DFT results

Cs2Mn3Te4 (space group Ibam); r²SCAN; conventional cell volume (Z = 4) 1297 Å³
W₂Ta (space group I4/mmm, No. 139); PBEsol; unit cell volume (6 atoms) 97.34 Å³
SrCaSn₂O₆ (space group Imm2, No. 44); SevenNet-0+D3(BJ) (machine-learned potential); volume of the unit cell 262.8 Å³; number of formula units Z 2
LuSnO (space group P4/nmm, No. 129); MACE-MPA-0 (machine-learned potential); conventional cell volume (6 atoms) 115.1 Å³
Mg₂Cd₄Se₃S₂Te (space group Cm, No. 8); HSE06; volume of the conventional unit cell 669.8 Å³; number of atoms in the cell 24
Ba₃NiTe₄ (space group Pmmn, No. 59); r²SCAN; unit cell volume 1799 Å³; number of atoms in the cell 48
SrAg6Si2 (space group P4/mmm); PBEsol; unit cell volume 164.7 Å³; number of formula units Z 1
VMoSi₂C₄ (space group P3m1, No. 156); r2SCAN-L; cell volume V 89.45 Å³; number of atoms in the cell 8
ordered Ba₀.₅Sr₀.₅ZrO₃ (space group P4/mmm, No. 123); r²SCAN; cell volume V 145.6 Å³; number of atoms in the cell 10
C15 LaPt₂; RPBE; conventional cell volume (Z = 8) 496.6 Å³
t-Te; PBE+D3(BJ); unit cell volume (3 atoms) 96.17 Å³
BaZnOS (space group Cmcm, No. 63); r²SCAN; unit cell volume (16 atoms) 312.5 Å³
Pb₂ZrSnO₆ (space group P4mm, No. 99); PBE; conventional cell volume 144.9 Å³; number of atoms in the cell 10
SnZnS₂ (space group Cm, No. 8); MACE-MPA-0+D3(BJ) (machine-learned potential) (remark: doubtful: it relaxed to a cell whose proportions differ from the given one's by over 8%); volume of the conventional unit cell 174.3 Å³; number of atoms in the cell 8
GeS (space group R3m, No. 160); PBE; volume of the conventional unit cell (hexagonal axes) 126.2 Å³; number of atoms in the cell 6
Mn₂FeCr₅N₈ (space group P4/mmm, No. 123); r²SCAN; unit cell volume (16 atoms) 144.0 Å³; volume per atom 9.000 Å³
MgGa2GeN4 (space group Pmm2); r²SCAN; unit cell volume 93.24 Å³; number of formula units Z 1
Ni₂ZnGe₂ (space group P3̄m1, No. 164); r²SCAN; cell volume (Z = 1) 68.50 Å³; volume per atom 13.70 Å³
VWB₂ (space group Amm2, No. 38); TM; unit-cell volume (Z = 2) 77.21 Å³; volume per atom 9.651 Å³
Co7Cu (space group Fm-3m); BEEF-vdW; unit cell volume 357.9 Å³; number of atoms in the cell 32
LaMn₃B₄O₁₂ (space group R32, No. 155); PBE+U; volume of the unit cell (hexagonal axes) 648.6 Å³; number of atoms in the cell 60
ordered Sc₀.₅Al₀.₅N (space group Pna2₁, No. 33); PBEsol; cell volume (16 atoms) 190.5 Å³
K₂MnF₅ (space group P4/mmm, No. 123); PET-OMat-S (machine-learned potential) (remark: not the ground state); unit-cell volume (Z = 1) 146.4 Å³
CaAg3Cl6 (space group P-1); r2SCAN+rVV10; conventional cell volume (10 atoms) 244.8 Å³; volume per atom 24.48 Å³
Sr3Mn2Ni4As6 (space group I4/mmm); r²SCAN; unit-cell volume 583.8 Å³; number of formula units Z 2
Ba₂CdB₂O₆ (space group R3̄m, No. 166); r²SCAN; volume of the unit cell (hexagonal axes) 449.7 Å³; number of formula units Z 3
B2 SnSb; SevenNet-0 (machine-learned potential); unit cell volume (2 atoms) 55.45 Å³
MnRhTe (space group F-43m); PBEsol; cell volume V (Z = 4) 222.6 Å³
SrCu₁₀MnSb₄S₁₃ (space group Fmm2, No. 42); HSE06; volume of the unit cell 2392 Å³; number of formula units Z 4
Ta₂NbS₆ (space group Cm, No. 8); HSE06+D3(BJ); unit-cell volume 327.0 Å³; number of atoms in the cell 18; volume per atom 18.16 Å³
K₂BaPb (space group P6₃/mmc, No. 194); r2SCAN+rVV10; conventional cell volume (Z = 2) 377.4 Å³; volume per atom 47.17 Å³
C₁₄H₈S₂ (space group P2₁/c, No. 14); rVV10; cell volume (96 atoms) 1034 Å³